Simulation summary

Ga2InBAs2P2 in No. 8 by HSE06 => theoretical band gap Eg 0.99 eV
Cu2Sc2C in No. 166 by HSE06 => theoretical band gap Eg 0.00 eV
Li2PbGeSe2S2 in Fmm2 by HSE06 => theoretical band gap Eg 2.69 eV
RhMgSi in No. 189 by LDA => theoretical band gap Eg 0.00 eV